Computed values

Compound	Symmetry	Method	Result
germania (GeO2)	C2/c, No. 15	DFT-r2SCAN	⟨V_Bader⟩(Ge) 7.6 Å^3; ⟨V_Bader⟩(O) 15.9 Å^3
Sc2PtB6	Pbam	DFT-r2SCAN	⟨V_Bader⟩(Sc) 9.4 Å^3; ⟨V_Bader⟩(Pt) 16.3 Å^3; ⟨V_Bader⟩(B) 8.8 Å^3
BaIn2As2	P63/mmc, No. 194	r2SCAN+rVV10	⟨V_Bader⟩(Ba) 27.4 Å^3; ⟨V_Bader⟩(In) 27.3 Å^3; ⟨V_Bader⟩(As) 33.6 Å^3
RhPd3Pt2	P4/mmm	DFT-r2SCAN	⟨V_Bader⟩(Rh) 14.5 Å^3; ⟨V_Bader⟩(Pd) 14.1 Å^3; ⟨V_Bader⟩(Pt) 16.3 Å^3